DFT results

r2SCAN+rVV10 run on tetrafluorophosphorane (P2_12_12_1) finished: volume of the unit cell (24 atoms) = 284.2 Å³
r²SCAN run on IrRu2P2 (P-3m1) finished: unit cell volume (Z = 1) = 69.15 Å³, volume per atom = 13.83 Å³
r2SCAN+rVV10 run on Ge3Sb4 (P-3m1) finished: volume of the conventional unit cell = 1925 Å³, number of atoms in the cell = 70, volume per atom = 27.50 Å³
vdW-DF3-opt2 run on hafnium tritelluride (P2_1/m) finished: volume of the conventional unit cell = 228.5 Å³, number of atoms in the cell = 8, volume per atom = 28.56 Å³
r²SCAN run on NiNpB4 (I4/mmm) finished: unit cell volume = 484.3 Å³, number of formula units Z = 8, volume per atom = 10.09 Å³
r²SCAN run on Sn3Cu2Mg3 (Cmmm) finished: unit cell volume (Z = 2) = 332.5 Å³
PET-OMat-S (machine-learned potential) run on ordered Sc2Te0.75Se0.25 (Amm2) finished: unit cell volume (24 atoms) = 530.3 Å³
GGA-PBEsol run on Ca6VSO7 (F-43m) finished: cell volume (60 atoms) = 893.7 Å³, volume per atom = 14.90 Å³
r²SCAN run on In4Se3S (Pm-3m) finished: volume of the unit cell = 196.7 Å³, number of formula units Z = 1
GGA-PBE run on HfVW (Imma) finished: unit cell volume = 207.8 Å³, number of formula units Z = 4
GGA-PBE run on ZnCdSSe (P3m1) finished: unit cell volume = 99.12 Å³, number of formula units Z = 1
r²SCAN run on In2Ag4La3 (C2/m) finished: unit cell volume (Z = 2) = 464.2 Å³
LDA run on rock-salt stannous selenide finished: unit-cell volume (8 atoms) = 204.0 Å³
r2SCAN+rVV10 run on TiNF (P4/nmm) finished: conventional cell volume = 67.26 Å³, number of atoms in the cell = 6
r²SCAN run on Na3GdP2O8 (P-1) finished: unit cell volume = 338.5 Å³, number of formula units Z = 2
LAK run on zinc tin nitride (Pmc2_1) finished: unit cell volume (Z = 2) = 111.3 Å³
r²SCAN run on HfGa5Y3O14 (P321) finished: conventional cell volume = 282.9 Å³, number of atoms in the cell = 23, volume per atom = 12.30 Å³
GGA-PBEsol run on CdMgSi2P4 (I-4) finished: unit cell volume = 333.4 Å³, number of atoms in the cell = 16, volume per atom = 20.84 Å³
r²SCAN run on TaNdBa2O6 (C2/m) finished: volume of the conventional unit cell (20 atoms) = 317.6 Å³, volume per atom = 15.88 Å³
r2SCAN+rVV10 run on SnNi5As2 (Immm) finished: unit cell volume (Z = 2) = 212.3 Å³
HSE06 run on In2AlP3 (P6_322) finished: unit-cell volume (Z = 2) = 232.0 Å³
r2SCAN+rVV10 run on Cs2SiH2Cl4 (I4/mmm) finished: unit cell volume (18 atoms) = 503.5 Å³, volume per atom = 27.97 Å³
r²SCAN run on Ag2Mg2YBaLiSb4 (P2_1/m) finished: cell volume V = 588.1 Å³, number of atoms in the cell = 22
vdW-DF-cx run on V5Ge3 (I4/mcm) finished: unit cell volume = 430.4 Å³, number of atoms in the cell = 32, volume per atom = 13.45 Å³
LDA run on indium(II) sulfide (P6_3/mmc) finished: unit cell volume (8 atoms) = 201.4 Å³
GGA-PBE run on Ga2GeSiO7 (Cm) finished: volume of the unit cell = 252.8 Å³, number of atoms in the cell = 22
r²SCAN run on V2TiGe (P4_2/mmc) finished: unit cell volume (8 atoms) = 116.9 Å³
HSE06 run on SrRbSb (P4/nmm) finished: unit cell volume = 277.1 Å³, number of formula units Z = 2
GGA-PBE run on cerium tetraboride (P4/mbm) finished: unit cell volume (20 atoms) = 209.8 Å³, volume per atom = 10.49 Å³
Stillinger-Weber (force field) run on Cd6SSe3Te2 (P3m1) finished: volume of the unit cell (Z = 1) = 349.8 Å³, volume per atom = 29.15 Å³
PET-OMat-S (machine-learned potential) run on ZnCuHf4 (P4/mcc) finished: cell volume V = 228.2 Å³, number of formula units Z = 2, volume per atom = 19.01 Å³
r²SCAN run on HfGe (Fm-3m) finished: volume of the conventional unit cell (Z = 4) = 159.0 Å³